Compound & Space group & Case & Theory & Remark & Result \\
\hline
ThMn2SiC & Cmcm & interstitial H & SCAN & in a cell of 20 atoms & binding energy of one added H atom -0.34 eV; volume that one added H atom takes up 1.0 Å³ \\
C5 Hf1 Ta4 & I4/m, No. 87 & H_i & r²SCAN & - & binding energy of one added H atom -1.95 eV; volume that one added H atom takes up 3.5 Å³; change of the cell's net moment with one H atom added 0.00 μB \\
Ge3 Mo2 Si3 Tc1 & Pnma, No. 62 & H_i & r²SCAN & - & binding energy of one added H atom -1.30 eV; volume that one added H atom takes up 3.5 Å³; change of the cell's net moment with one H atom added 0.00 μB \\
In1 Rh1 Sn2 & Cmce, No. 64 & H_i & r²SCAN & - & binding energy of one added H atom -0.26 eV; volume that one added H atom takes up 3.6 Å³; change of the cell's net moment with one H atom added 0.00 μB \\